Computed values

1. Pb<sub>2</sub>Ru<sub>2</sub>Th (I4/mmm): PBEsol unit cell volume (10 atoms) 223.7 Å³
2. rock-salt CaS: r2SCAN unit cell volume (Z = 4) 184.8 Å³
3. Al<sub>2</sub>GaIn<sub>5</sub>N<sub>4</sub>P<sub>4</sub> (Pm): PET-MAD-S 1.6 (machine-learned potential) unit cell volume 293.8 Å³, number of formula units Z 1
4. BiB3O6 (Pca21): r2SCAN unit cell volume 353.2 Å³, number of formula units Z 4, volume per atom 8.830 Å³
5. Ca4Pd4ZnAg (C2/m): HSE06 unit cell volume (Z = 2) 440.5 Å³
6. AgBrINa (R3m): PET-MAD-S 1.6 (machine-learned potential) unit cell volume (hexagonal axes, Z = 3) 337.2 Å³
7. AgScSe<sub>2</sub> (P2<sub>1</sub>2<sub>1</sub>2<sub>1</sub>): r2SCAN+rVV10 unit cell volume (16 atoms) 351.2 Å³
8. Hg2PI (I-42d): r2SCAN+rVV10 unit cell volume 514.4 Å³, number of atoms in the cell 16